formula  space group  method  result
SrB2Se4  Cc  r2SCAN meta-GGA  46 component of the elastic stiffness tensor in Voigt notation -1.6 GPa
Hf4CaSr3O12  Pm, #6  r2SCAN meta-GGA  44 component of the elastic stiffness tensor in Voigt notation 99.4 GPa; 55 component of the elastic stiffness tensor in Voigt notation 105 GPa; 66 component of the elastic stiffness tensor in Voigt notation 92.8 GPa; 15 component of the elastic stiffness tensor in Voigt notation -2.1 GPa; 25 component of the elastic stiffness tensor in Voigt notation -3.2 GPa; 35 component of the elastic stiffness tensor in Voigt notation -5.1 GPa
Ca6ZnIn5  Cmmm  r2SCAN meta-GGA  11 component of the elastic stiffness tensor in Voigt notation 80.0 GPa; 12 component of the elastic stiffness tensor in Voigt notation 2.6 GPa; 13 component of the elastic stiffness tensor in Voigt notation 30.1 GPa; 22 component of the elastic stiffness tensor in Voigt notation 80.8 GPa; 23 component of the elastic stiffness tensor in Voigt notation 29.3 GPa; 33 component of the elastic stiffness tensor in Voigt notation 53.8 GPa
Cu3LaP2  C2/m, #12  r2SCAN meta-GGA  11 component of the elastic stiffness tensor in Voigt notation 153 GPa; 12 component of the elastic stiffness tensor in Voigt notation 23.3 GPa; 13 component of the elastic stiffness tensor in Voigt notation 77.7 GPa; 22 component of the elastic stiffness tensor in Voigt notation 179 GPa; 23 component of the elastic stiffness tensor in Voigt notation 71.3 GPa; 33 component of the elastic stiffness tensor in Voigt notation 153 GPa
Pt6La2Sb  C2/m, #12  r2SCAN meta-GGA  11 component of the elastic stiffness tensor in Voigt notation 205 GPa; 12 component of the elastic stiffness tensor in Voigt notation 112 GPa; 13 component of the elastic stiffness tensor in Voigt notation 117 GPa; 22 component of the elastic stiffness tensor in Voigt notation 233 GPa; 23 component of the elastic stiffness tensor in Voigt notation 122 GPa; 33 component of the elastic stiffness tensor in Voigt notation 209 GPa
RhIr5B4  C2/m  r2SCAN meta-GGA  46 component of the elastic stiffness tensor in Voigt notation 25.8 GPa
Cr3Cu2GeS8  R-3m, #166  r2SCAN meta-GGA  11 component of the elastic stiffness tensor in Voigt notation 149 GPa; 12 component of the elastic stiffness tensor in Voigt notation 67.6 GPa; 13 component of the elastic stiffness tensor in Voigt notation 65.9 GPa; 33 component of the elastic stiffness tensor in Voigt notation 167 GPa; 44 component of the elastic stiffness tensor in Voigt notation 42.1 GPa; 14 component of the elastic stiffness tensor in Voigt notation 4.2 GPa
NiRhTe4  P2/m  r2SCAN+rVV10  44 component of the elastic stiffness tensor in Voigt notation 36.9 GPa; 55 component of the elastic stiffness tensor in Voigt notation 21.2 GPa; 66 component of the elastic stiffness tensor in Voigt notation 21.0 GPa; 15 component of the elastic stiffness tensor in Voigt notation -1.8 GPa; 25 component of the elastic stiffness tensor in Voigt notation 8.3 GPa; 35 component of the elastic stiffness tensor in Voigt notation -9.1 GPa
Mg2YSr  P4/mmm, #123  r2SCAN meta-GGA  11 component of the elastic stiffness tensor in Voigt notation 40.0 GPa; 12 component of the elastic stiffness tensor in Voigt notation 26.4 GPa; 13 component of the elastic stiffness tensor in Voigt notation 23.5 GPa; 33 component of the elastic stiffness tensor in Voigt notation 43.7 GPa; 44 component of the elastic stiffness tensor in Voigt notation 26.3 GPa; 66 component of the elastic stiffness tensor in Voigt notation 35.9 GPa
Pt3Rh3Hf2  Pmmm, #47  r2SCAN meta-GGA  44 component of the elastic stiffness tensor in Voigt notation 157 GPa; 55 component of the elastic stiffness tensor in Voigt notation 157 GPa; 66 component of the elastic stiffness tensor in Voigt notation 156 GPa
C12H22BN  P21, #4  r2SCAN+rVV10  46 component of the elastic stiffness tensor in Voigt notation -0.3 GPa
Ga2Se2S  Cc, #9  r2SCAN meta-GGA  46 component of the elastic stiffness tensor in Voigt notation -0.8 GPa
C20H24CoN14O4  P-1, #2  r2SCAN+rVV10  45 component of the elastic stiffness tensor in Voigt notation 3.2 GPa; 46 component of the elastic stiffness tensor in Voigt notation 0.2 GPa; 56 component of the elastic stiffness tensor in Voigt notation -1.0 GPa
Al2ZnAg3  Pmmn, #59  r2SCAN meta-GGA  11 component of the elastic stiffness tensor in Voigt notation 136 GPa; 12 component of the elastic stiffness tensor in Voigt notation 87.6 GPa; 13 component of the elastic stiffness tensor in Voigt notation 79.4 GPa; 22 component of the elastic stiffness tensor in Voigt notation 152 GPa; 23 component of the elastic stiffness tensor in Voigt notation 70.3 GPa; 33 component of the elastic stiffness tensor in Voigt notation 173 GPa
ZrSi64  P-43m, #215  r2SCAN meta-GGA  11 component of the elastic stiffness tensor in Voigt notation 158 GPa; 12 component of the elastic stiffness tensor in Voigt notation 65.5 GPa; 44 component of the elastic stiffness tensor in Voigt notation 68.8 GPa
Nb2Ta7  P-3m1, #164  r2SCAN meta-GGA  11 component of the elastic stiffness tensor in Voigt notation 281 GPa; 12 component of the elastic stiffness tensor in Voigt notation 154 GPa; 13 component of the elastic stiffness tensor in Voigt notation 154 GPa; 33 component of the elastic stiffness tensor in Voigt notation 282 GPa; 44 component of the elastic stiffness tensor in Voigt notation 59.0 GPa; 14 component of the elastic stiffness tensor in Voigt notation -2.8 GPa